{"compound": "Ta3Co3C", "space_group": "Fd-3m", "method": "r2SCAN meta-GGA", "cell volume V [Å³]": 1449, "number of atoms in the cell": 112}
{"compound": "NaH2AsO4·H2O", "space_group": "P212121", "method": "r2SCAN meta-GGA", "cell volume V (Z = 4) [Å³]": 442.6, "volume per atom [Å³]": 10.06}
{"compound": "HfSiO4", "space_group": "P-3m1", "method": "r2SCAN meta-GGA", "cell volume V [Å³]": 265.7, "number of atoms in the cell": 12}
{"compound": "antifluorite Li2Te", "space_group": "Fm-3m", "method": "r2SCAN meta-GGA", "cell volume V [Å³]": 278.3, "number of formula units Z": 4, "volume per atom [Å³]": 23.19}
{"compound": "ZrTiSi2", "space_group": "Pmn21", "method": "DFT (PBEsol)", "cell volume V [Å³]": 127.4, "number of atoms in the cell": 8}
{"compound": "L10 ZnPt", "space_group": "P4/mmm", "method": "DFT (PBEsol)", "cell volume V [Å³]": 27.91, "number of atoms in the cell": 2}
{"compound": "Ba4CaMgH12", "space_group": "P-3m1", "method": "PBE0", "cell volume V (Z = 1) [Å³]": 270.4}
{"compound": "Ti2MnOs3", "space_group": "P-3m1", "method": "r2SCAN meta-GGA", "cell volume V [Å³]": 85.68, "number of atoms in the cell": 6}
{"compound": "K3NaGa4O8", "space_group": "Pca21", "method": "r2SCAN meta-GGA", "cell volume V [Å³]": 927.4, "number of atoms in the cell": 64}
{"compound": "Li4CrN3", "space_group": "C2/m", "method": "r2SCAN meta-GGA", "cell volume V (32 atoms) [Å³]": 306.9}
{"compound": "CuMg2F6", "space_group": "Cmce", "method": "r2SCAN+U", "cell volume V [Å³]": 382.3, "number of atoms in the cell": 36}
{"compound": "LiTcAs", "space_group": "P4/nmm", "method": "r2SCAN meta-GGA", "cell volume V (6 atoms) [Å³]": 99.12}
{"compound": "Mn5Ni", "space_group": "P-62m", "method": "DFT (PBEsol)", "cell volume V [Å³]": 61.59, "number of atoms in the cell": 6}
{"compound": "InN", "method": "DFT (PBEsol)", "cell volume V (Z = 2) [Å³]": 62.11, "volume per atom [Å³]": 15.53}
{"compound": "C13H10N4O5", "space_group": "C2", "method": "r2SCAN+D3(BJ)", "cell volume V [Å³]": 609.1, "number of atoms in the cell": 64}
{"compound": "RuAsBr", "space_group": "P-6m2", "method": "rev-vdW-DF2", "cell volume V [Å³]": 123.1, "number of atoms in the cell": 6, "volume per atom [Å³]": 20.52}
{"compound": "Lu2SnSe4", "space_group": "Fd-3m", "method": "r2SCAN+rVV10", "cell volume V (Z = 8) [Å³]": 1645, "volume per atom [Å³]": 29.38}
{"compound": "GaB5N6", "space_group": "P-62m", "method": "PET-OMAD-S+D3(BJ) (machine-learned potential)", "cell volume V (12 atoms) [Å³]": 112.3}
{"compound": "CdZnO2", "space_group": "P-4m2", "method": "PET-OMat-S+D3(BJ) (machine-learned potential)", "cell volume V [Å³]": 56.88, "number of atoms in the cell": 4}
{"compound": "RbSiS3", "space_group": "P-1", "method": "r2SCAN+rVV10", "cell volume V (Z = 2) [Å³]": 251.7}
{"compound": "ScAlN2", "space_group": "Pca21", "method": "PET-MAD-S 1.6 (machine-learned potential)", "cell volume V [Å³]": 190.0, "number of formula units Z": 4}
{"compound": "Cs3Rb5S4", "space_group": "Pm", "method": "HSE06 hybrid DFT", "cell volume V (12 atoms) [Å³]": 460.4, "volume per atom [Å³]": 38.37}
{"compound": "CdAg", "space_group": "P4/nmm", "method": "DFT-LDA", "cell volume V (4 atoms) [Å³]": 70.85}
{"compound": "CaNiSi2", "space_group": "Cmcm", "method": "DFT (PBE)", "cell volume V [Å³]": 271.4, "number of atoms in the cell": 16}
{"compound": "La2Co2O5", "space_group": "C2/c", "method": "HSE06 hybrid DFT", "cell volume V [Å³]": 468.7, "number of atoms in the cell": 36, "volume per atom [Å³]": 13.02}
{"compound": "CaCoNi3O8", "space_group": "R-3m", "method": "CHGNet 0.3.0 (machine-learned potential)", "cell volume V (hexagonal axes, 39 atoms) [Å³]": 455.3}
{"compound": "hexagonal close-packed Cd", "method": "MACE-MPA-0 (machine-learned potential)", "cell volume V [Å³]": 45.99, "number of atoms in the cell": 2}
{"compound": "MgRhGa2", "space_group": "Cmcm", "method": "r2SCAN meta-GGA", "cell volume V (16 atoms) [Å³]": 252.5}
{"compound": "TaNi2B4", "space_group": "Immm", "method": "r2SCAN meta-GGA", "cell volume V [Å³]": 120.0, "number of formula units Z": 2}
{"compound": "WMn2", "space_group": "P63/mmc", "method": "r2SCAN meta-GGA", "cell volume V [Å³]": 157.9, "number of atoms in the cell": 12}
{"compound": "BiSbTe3", "space_group": "P2/m", "method": "SevenNet-l3i5+D3(BJ) (machine-learned potential)", "cell volume V [Å³]": 325.0, "number of atoms in the cell": 10, "volume per atom [Å³]": 32.50}
{"compound": "Ca4MnFe3O10", "space_group": "P21/c", "method": "r2SCAN+U", "cell volume V [Å³]": 445.7, "number of atoms in the cell": 36}